Simulation summary

1. calcium-ferrite-type CaGa2O4 in Pnma, holes: r²SCAN + SOC Seebeck coefficient (1e+18 cm⁻³ doping, 900 K) 883 μV K⁻¹, Seebeck coefficient (1e+19 cm⁻³ doping, 900 K) 685 μV K⁻¹, Seebeck coefficient (1e+20 cm⁻³ doping, 900 K) 487 μV K⁻¹, Seebeck coefficient (1e+21 cm⁻³ doping, 900 K) 291 μV K⁻¹
2. cubic lanthanum aluminate, valence-band holes: HSE06 + SOC Seebeck coefficient (1e+18 cm⁻³ doping, 900 K) 865 μV K⁻¹, Seebeck coefficient (1e+19 cm⁻³ doping, 900 K) 667 μV K⁻¹, Seebeck coefficient (1e+20 cm⁻³ doping, 900 K) 469 μV K⁻¹, Seebeck coefficient (1e+21 cm⁻³ doping, 900 K) 275 μV K⁻¹
3. hexagonal sodium antimonide in P63/mmc, valence-band holes: HSE06 + SOC Seebeck coefficient (1e+18 cm⁻³ doping, 900 K) 500 μV K⁻¹, Seebeck coefficient (1e+19 cm⁻³ doping, 900 K) 490 μV K⁻¹, Seebeck coefficient (1e+20 cm⁻³ doping, 900 K) 303 μV K⁻¹, Seebeck coefficient (1e+21 cm⁻³ doping, 900 K) 143 μV K⁻¹
4. Ag3PSe4 in I-42m, valence-band holes: HSE06 + SOC Seebeck coefficient (1e+18 cm⁻³ doping, 900 K) 787 μV K⁻¹, Seebeck coefficient (1e+19 cm⁻³ doping, 900 K) 595 μV K⁻¹, Seebeck coefficient (1e+20 cm⁻³ doping, 900 K) 397 μV K⁻¹, Seebeck coefficient (1e+21 cm⁻³ doping, 900 K) 200 μV K⁻¹